Computed values

* Pb2GaNbO6 in R3m: r2SCAN effective hole mass mh* along the direction of largest mass 0.94 mₑ, splitting between the top two valence bands at the VBM 0.00 eV, minimum interband spacing to the next-higher band over near-edge electron states 0.00 eV, closest approach in energy of the top valence band to the next lower band around the VBM 0.00 eV, abs(Ec↑ − Ec↓) 0.00 eV, abs(Ev↑ − Ev↓) 0.00 eV
* orthorhombic Al2Ga2SbAs3 in Fmm2: r²SCAN+rVV10 effective hole mass mh* along the direction of largest mass 0.57 mₑ, splitting between the top two valence bands at the VBM 0.02 eV, minimum interband spacing to the next-higher band over near-edge electron states 1.37 eV, closest approach in energy of the top valence band to the next lower band around the VBM 0.00 eV, abs(Ec↑ − Ec↓) 0.00 eV, abs(Ev↑ − Ev↓) 0.00 eV
* rhombohedral SnGeO3 in R-3: r²SCAN+rVV10 effective hole mass mh* along the direction of largest mass 0.65 mₑ, hole density-of-states effective mass 0.53 mₑ, splitting between the top two valence bands at the VBM 2.43 eV, closest approach in energy of the top valence band to the next lower band around the VBM 2.26 eV
* monoclinic Ga2O3: r2SCAN effective hole mass mh* along the direction of largest mass 6.33 mₑ, hole density-of-states effective mass 7.56 mₑ, splitting between the top two valence bands at the VBM 0.52 eV, closest approach in energy of the top valence band to the next lower band around the VBM 0.18 eV
* cubic TaAgO3: r²SCAN+rVV10 effective hole mass mh* along the direction of largest mass 1.921 mₑ, splitting between the top two valence bands at the VBM 0.52 eV, n-type Nv*K* 0.9
* hexagonal manganese sulfide (MnS) in P6_3/mmc: r2SCAN effective hole mass mh* along the direction of largest mass 0.62 mₑ, splitting between the top two valence bands at the VBM 0.00 eV, minimum interband spacing to the next-higher band over near-edge electron states 1.54 eV, closest approach in energy of the top valence band to the next lower band around the VBM 0.00 eV
* cubic TiK2TeO6 in Fm-3m: r2SCAN effective hole mass mh* along the direction of largest mass 1.86 mₑ, splitting between the top two valence bands at the VBM 0.00 eV, minimum interband spacing to the next-higher band over near-edge electron states 0.83 eV, closest approach in energy of the top valence band to the next lower band around the VBM 0.00 eV, abs(Ec↑ − Ec↓) 0.00 eV, abs(Ev↑ − Ev↓) 0.00 eV
* SrIn2P2 in R-3m: r2SCAN effective hole mass mh* along the direction of largest mass 0.61 mₑ, splitting between the top two valence bands at the VBM 1.15 eV, minimum interband spacing to the next-higher band over near-edge electron states 0.95 eV, closest approach in energy of the top valence band to the next lower band around the VBM 1.06 eV